Calculations on Ag2NbO3 (P-1, triclinic) with DFT-r2SCAN yield a total spin moment of 0.00 μB per formula unit. With DFT-r2SCAN, we obtain for LaMnTi2O6 (Pmc21, orthorhombic) a total spin moment of 4.0 μB per formula unit. With DFT-r2SCAN, we obtain for Ti5Sn2C3 (R-3m) a total spin moment of 0.00 μB per formula unit. With DFT-r2SCAN, we obtain for BaCa2Lu2O6 (Cmcm) a total spin moment of 0.00 μB per formula unit. With DFT-r2SCAN, we obtain for Bi2VO5 (I4mm, tetragonal) a total spin moment of 0.00 μB per formula unit. Calculations on MnMoO4 (I-4, tetragonal) with r²SCAN+U+rVV10 yield a total spin moment of 0.00 μB per formula unit. With DFT-r2SCAN, we obtain for Mg8NbSb3N12 (P2, monoclinic) a total spin moment of 0.00 μB per formula unit. With r²SCAN+rVV10, we obtain for CoCr2SnO6 (R3, rhombohedral) (remark: another spin order may be lower) a total spin moment of 3.0 μB per formula unit. With DFT-r2SCAN, we obtain for Sc4FeCo (P4/mmm, tetragonal) a total spin moment of 0.90 μB per formula unit. With DFT-HSE06, we obtain for CuMn2InTe4 (I-42m, tetragonal) a total spin moment of 0.00 μB per formula unit. Calculations on InCrO3 (R-3) with DFT-PBEsol yield a total spin moment of 3.0 μB per formula unit. With DFT-r2SCAN, we obtain for Nb5Al3 (I4/mcm) a total spin moment of 0.00 μB per formula unit. Calculations on Ba2CdB6O12 (R-3, rhombohedral) with r²SCAN+rVV10 yield a total spin moment of 0.00 μB per formula unit. With HSE06+D3, we obtain for NaSbS2 (Pna21, orthorhombic) a total spin moment of 0.00 μB per formula unit. Calculations on Sr2LaPt2 (R-3) with DFT-r2SCAN yield a total spin moment of 0.00 μB per formula unit. Calculations on CuGa3As2Te2 (P-4m2, tetragonal) with HSE06+D3 yield a total spin moment of 0.00 μB per formula unit. With DFT (LDA), we obtain for Mo4CrMn3 (P4/mmm, tetragonal) (remark: another spin order may be lower) a total spin moment of 2.66 μB per formula unit. With DFT-PBEsol, we obtain for HoCrO4 (I41/amd) (remark: doubtful) a total spin moment of 3.0 μB per formula unit. With r²SCANh, we obtain for LiSrP (P-6m2, hexagonal) a total spin moment of 0.00 μB per formula unit. Calculations on AgLaO2 (P63/mmc, hexagonal) with DFT-r2SCAN yield a total spin moment of 0.00 μB per formula unit. Calculations on α-VIr (Cmmm, orthorhombic) with B3LYP (remark: in its own antiferromagnetic order) yield a total spin moment of 0.00 μB per formula unit. With BLYP, we obtain for C15 NbCo2 (Fd-3m) a total spin moment of 0.37 μB per formula unit. With r²SCAN+rVV10, we obtain for Cs3HgCl5 (P2221, orthorhombic) a total spin moment of 0.00 μB per formula unit. Calculations on bastnäsite-(La) (La(CO3)F) with DFT-r2SCAN yield a total spin moment of 0.00 μB per formula unit. Calculations on Ag2CrBr6 (R-3, rhombohedral) with HSEsol (remark: another spin order may be lower) yield a total spin moment of 2.00 μB per formula unit. Calculations on Nb3WS8 (R3m, rhombohedral) with r²SCAN+rVV10 yield a total spin moment of 2.47 μB per formula unit. With r²SCAN+SOC, we obtain for VSe2 (P-3m1, trigonal) a total spin moment of 1.06 μB per formula unit. With HSEsol, we obtain for VInF3 (C2/m, monoclinic) (remark: other calculations of this phase find no net moment) a total spin moment of 2.5 μB per formula unit. Calculations on EuB6 (Pm-3m, cubic) with revPBE+U yield a total spin moment of 6.98 μB per formula unit. Calculations on CaCu(CO3)2 (P-1, triclinic) with DFT-r2SCAN yield a total spin moment of 1.0 μB per formula unit. Calculations on Li2Ca6Sc4O11 (R-3m) with DFT-PBEsol yield a total spin moment of 0.00 μB per formula unit. Calculations on Gd5In (P4/mmm, tetragonal) with HISS (remark: doubtful: it relaxed to a cell whose proportions differ from the given one's by over 8%; another spin order may be lower) yield a total spin moment of 40.46 μB per formula unit.